[HSE] amorphous TiO2, Ce on Ti's site (remark: this method missed its lab check; a learned potential made the glass): standard deviation over sites of the vertical level above valence band (charge +1 to 0) = 0.11 eV, standard deviation over sites of the vertical level above valence band (charge 0 to -1) = 0.16 eV, standard deviation over sites of the vertical level above valence band (charge -1 to 0) = 0.25 eV
[HSE] amorphous Si3N4, Pb replacing Si (remark: this method missed its lab check in oxides; a learned potential made the glass; only 3 of 6 sites gave a value): standard deviation over sites of the vertical level above valence band (charge 0 to -1) = 0.83 eV, standard deviation over sites of the vertical level above valence band (charge -1 to 0) = 0.43 eV, standard deviation over sites of the vertical level above valence band (charge -2 to -1) = 0.37 eV
[HSE] amorphous zirconium-oxygen (33.3 at.% Zr and 66.7 at.% O), Au interstitial (remark: this method missed its lab check; a learned potential made the glass): standard deviation over sites of the vertical level above valence band (charge -1 to 0) = 0.27 eV
[HSE] amorphous aluminum-nitrogen (50 at.% Al and 50 at.% N), Ni replacing Al (remark: this method missed its lab check in oxides; a learned potential made the glass): standard deviation over sites of the vertical level above valence band (charge 0 to -1) = 0.40 eV, standard deviation over sites of the vertical level above valence band (charge -2 to -1) = 0.62 eV